Within r2SCAN+D3(BJ), Zr3S2Se2Te2 (C2) is found to have a volume of the unit cell (Z = 2) of 489.3 Å³.
orthorhombic HgZn2AsI3 (Pmm2) was studied in r2SCAN+rVV10, where its volume of the conventional unit cell (Z = 1) equals 230.9 Å³ and its volume per atom equals 32.99 Å³.
Within rMS-RPBEl, tetragonal Nb3RuMo4 (P4/mmm) is found to have a unit cell volume of 129.3 Å³ and a number of atoms in the cell of 8.
Pb2GeSi5 (P3m1) was studied in r2SCAN, where its unit cell volume equals 199.0 Å³, its number of formula units Z equals 1 and its volume per atom equals 24.87 Å³.
Within WC, Ca2MgTl4Al2 (C2/m) is found to have a unit cell volume (18 atoms) of 444.9 Å³.
orthorhombic V2Cr2Al5 (Immm) was studied in r2SCAN (remark: doubtful), where its cell volume V equals 268.4 Å³ and its number of formula units Z equals 2.
monoclinic WInO4 (P21/c) was studied in r2SCAN, where its unit cell volume (Z = 2) equals 144.8 Å³ and its volume per atom equals 12.06 Å³.
Within r2SCAN, monoclinic Sc2Ti4Al3C3 (C2/c) is found to have a unit-cell volume (Z = 4) of 707.0 Å³.
ScZrBeAl3 (R-3m) was studied in PBEsol, where its unit cell volume (hexagonal axes) equals 590.0 Å³, its number of formula units Z equals 6 and its volume per atom equals 16.39 Å³.
Within SevenNet-0 (machine-learned potential), tetragonal BaTiO3 is found to have a unit cell volume of 67.90 Å³ and a number of formula units Z of 1.
Within PBE+D3(BJ), WZrS4 (P-6m2) is found to have a volume of the unit cell (6 atoms) of 115.7 Å³.
rhombohedral Ag4Al3GaO8 (R-3m) was studied in PBEsol, where its cell volume (hexagonal axes) equals 537.5 Å³, its number of formula units Z equals 3 and its volume per atom equals 11.20 Å³.
zinc blende BeSe (F-43m) was studied in r2SCAN, where its cell volume V (8 atoms) equals 137.9 Å³ and its volume per atom equals 17.24 Å³.
trigonal Sc2PdNi3Al2 (P3m1) was studied in PBEsol, where its unit cell volume equals 118.4 Å³, its number of atoms in the cell equals 8 and its volume per atom equals 14.80 Å³.
BaAg2SiS3Se (P21) was studied in r2SCAN, where its unit-cell volume (Z = 2) equals 382.2 Å³.
hexagonal Co3Fe (P63/mmc) was studied in PET-OMat-S (machine-learned potential), where its volume of the conventional unit cell (Z = 2) equals 88.08 Å³ and its volume per atom equals 11.01 Å³.
Within EAM (force field), TaTi5Fe2 (P-4m2) is found to have a volume of the conventional unit cell of 130.4 Å³ and a number of formula units Z of 1.
rhombohedral ScInSSe (R3m) was studied in PBEsol, where its cell volume (hexagonal axes, 12 atoms) equals 275.8 Å³.
Within PBEsol, tetragonal Cu3In4Sn (P4mm) is found to have a cell volume (Z = 1) of 152.8 Å³ and a volume per atom of 19.11 Å³.
Within PBEsol, Ni7Li5 (Pmm2) is found to have a conventional cell volume of 134.6 Å³, a number of formula units Z of 1 and a volume per atom of 11.21 Å³.
rhombohedral RbZr6O12 (R-3) was studied in r2SCAN, where its cell volume V (hexagonal axes, 57 atoms) equals 853.3 Å³.
rhombohedral In3Al2P4Sb (R3m) was studied in optB88-vdW, where its unit cell volume (hexagonal axes) equals 779.7 Å³ and its number of atoms in the cell equals 30.
Sr3CoNbO7 (Cm) was studied in r2SCAN+U, where its unit cell volume (Z = 2) equals 326.2 Å³.
monoclinic Ir2NiGe4 (C2/m) was studied in MACE-MPA-0 (machine-learned potential), where its unit cell volume equals 237.7 Å³, its number of atoms in the cell equals 14 and its volume per atom equals 16.98 Å³.
Within HSE06, SrTa2O6 (Pnma) is found to have a unit-cell volume of 474.8 Å³ and a number of atoms in the cell of 36.
Within r2SCAN, tetragonal ThGeSb (P4/nmm) is found to have a volume of the unit cell of 163.8 Å³ and a number of atoms in the cell of 6.
Within MACE-MPA-0 (machine-learned potential), Co2PdSi6 (Immm) is found to have a unit-cell volume (Z = 2) of 249.7 Å³.
Within r2SCAN, orthorhombic Ba3AuH5 (Cmcm) is found to have a conventional cell volume of 751.7 Å³, a number of formula units Z of 4 and a volume per atom of 20.88 Å³.
Within r2SCAN, ScAsRu2O6 (C2/m) is found to have a conventional cell volume of 222.9 Å³ and a number of formula units Z of 2.
L12 AgCu3 (Pm-3m) was studied in PBEsol, where its unit cell volume equals 50.93 Å³ and its number of formula units Z equals 1.
Within SevenNet-0 (machine-learned potential), tetragonal Ca2IrO4 (P4/mmm) is found to have a unit cell volume of 100.7 Å³ and a number of atoms in the cell of 7.
hexagonal close-packed Mo was studied in PBE, where its unit cell volume equals 32.26 Å³ and its number of atoms in the cell equals 2.